First-principles data

compound; space group; method; result
rutile magnesium fluoride; -; SevenNet-l3i5 (machine-learned potential); "volume of the unit cell 67.79 Å³; number of atoms in the cell 6"
Hf3MgC; Pm-3m, #221; PBEsol; "unit-cell volume 90.69 Å³; number of atoms in the cell 5; volume per atom 18.14 Å³"
GeOsS; Pmn21; r2SCAN+rVV10; "cell volume V 95.10 Å³; number of formula units Z 2; volume per atom 15.85 Å³"
NpMgYO6; P-31c, #163; r2SCAN; volume of the unit cell (Z = 2) 238.5 Å³
Ir7V; Fm-3m, #225; HSE06; conventional cell volume (Z = 4) 441.7 Å³
Al6RuRh5; Cmmm, #65; r2SCAN; "conventional cell volume (24 atoms) 316.1 Å³; volume per atom 13.17 Å³"
TaTi3N; Pm-3m, #221; PBEsol; "unit-cell volume 70.33 Å³; number of formula units Z 1; volume per atom 14.07 Å³"
GaC2N; Pmm2; PBEsol; "conventional cell volume 33.23 Å³; number of atoms in the cell 4; volume per atom 8.307 Å³"
Pt6TiY; P4/mmm, #123; r2SCAN; conventional cell volume (Z = 1) 128.9 Å³
GaInO3; R-3, #148; PET-OMat-S (machine-learned potential); "volume of the unit cell (hexagonal axes, 30 atoms) 348.7 Å³; volume per atom 11.62 Å³"
W7La6O30; R-3, #148; r2SCAN+U; "volume of the conventional unit cell (hexagonal axes) 1699 Å³; number of atoms in the cell 129"
AcLaO3; P3m1, #156; HSE06; "cell volume 86.45 Å³; number of formula units Z 1"
ordered Ba2MgInSi0.5Ge1.5; Fmm2, #42; r2SCAN; "volume of the conventional unit cell 1504 Å³; number of atoms in the cell 48"
Ga4Cu8Gd3; P6_3mc, #186; PBE+U; "cell volume V (30 atoms) 499.8 Å³; volume per atom 16.66 Å³"
BaFe3O4; Cmmm; PBEsol; "unit cell volume 233.7 Å³; number of formula units Z 2"
Rb3Ta(O2)4 (rubidium tetraperoxotantalate); I-42m, #121; r2SCAN; volume of the conventional unit cell (24 atoms) 401.8 Å³
CuScOS; R-3m, #166; MACE-MPA-0+D3(BJ) (machine-learned potential); "unit-cell volume (hexagonal axes) 319.6 Å³; number of atoms in the cell 24"
NbRhCo2; P4/mmm; SG4; volume of the conventional unit cell (4 atoms) 49.93 Å³
ordered InSe0.75S0.25; R3m, #160; r2SCAN+rVV10; cell volume (hexagonal axes, 24 atoms) 687.8 Å³
PdV4; Fmmm, #69; r2SCAN+rVV10; "volume of the conventional unit cell 269.2 Å³; number of formula units Z 4; volume per atom 13.46 Å³"
RhCu3N; Pm-3m, #221; BLYP; unit-cell volume (5 atoms) 60.67 Å³
Li3FeN2 (lithium iron nitride); Ibam, #72; r2SCAN; volume of the conventional unit cell (24 atoms) 220.1 Å³
VO(PO4); P4/n; r2SCAN+rVV10; unit cell volume (14 atoms) 153.0 Å³
Zn7MgSe8; F-43m, #216; HSE06; "unit cell volume 1508 Å³; number of formula units Z 4; volume per atom 23.56 Å³"